At the r²SCAN+rVV10 with HSE06 band edges level, a copper (111)/Mg-terminated potassium magnesium fluoride (001) (cubic perovskite structure) stack shows a Schottky barrier height for electrons of 5.00 eV.

At the DFT (r2SCAN) level, AgCu4Ru3 [P2/m] shows a density of states within about 0.2 eV of the Fermi energy of 0.932 states/eV per atom.

At the r²SCAN+rVV10 level, Ag2MgSiTe4 [I-4] shows a heat of formation of -0.31 eV per atom.

At the r²SCAN+rVV10 level, Br8PbRb6 [R-3] shows a centre of gravity of the occupied Br 4p states with respect to the top of the valence band of -0.95 eV.

According to r²SCAN+rVV10, Al3GeNd2 [Pmm2] has a K0 of 76 GPa.

At the DFT (r2SCAN) level, Pd5TeTl [P4/mmm] shows a bare Drude plasma energy of 3.52 eV, a lowest principal unscreened plasma frequency of 3.44 eV, a plasmonic figure of merit −ε′/ε″ at 633 nm of 0.50, a solar absorptance αs (opaque) of 38 %, a light transmittance τv of a 10 nm layer of 24 % and a spectral width of the hyperbolic regime of 0.00 eV.

At the DFT (r2SCAN) level, LaNi2Pt [R-3m] shows a plasma frequency ωp of 4.51 eV, a Fermi-surface rms average of vF of 4.10 ×10⁵ m/s, a ρ0 × λ of 10.5 ×10⁻¹⁶ Ω m², a ħω_p,min of 2.71 eV, a ħω_p (max) of 5.18 eV and a product of bulk resistivity and mean free path (ρ0λ) along the optimal axis of 7.89 ×10⁻¹⁶ Ω m².

At the r²SCAN+rVV10 level, C10H10N8Ni [P-1] shows a hole band mass in a direction inclined at 4° to [100] of 14 m0.

According to DFT (r2SCAN), MnN3Th2 [Immm] has a K0 of 202 GPa.

According to r²SCAN shifted to the HSE06 gap, LaBiCu2O2Se2 [P4mm] has a calculated E_onset − Eg of 0.05 eV, a photon energy at which the direct absorption coefficient reaches 10 μm⁻¹ of 2.46 eV, a direct absorption coefficient at 589 nm of 4.7 per μm and an ideal solar cell efficiency for a 0.5 μm thick absorber with direct absorption only of 29.4 %.

According to DFT (r2SCAN), InPt6Rh2 [P42/mnm] has a Fermi-level density of states g(EF) in the presence of SOC of 1.03 per eV per atom.

At the r²SCAN+rVV10 level, amorphous In0.5Ga0.23Sn0.18Zn0.09O1.545 (remark: a learned potential made the glass; this method failed its lab check; its conductivities tend to be low) shows an Allen–Feldman (AF) thermal conductivity at room temperature of 0.802 W/(m K) and a thermal diffusivity coefficient at room temperature of 0.318 mm²/s.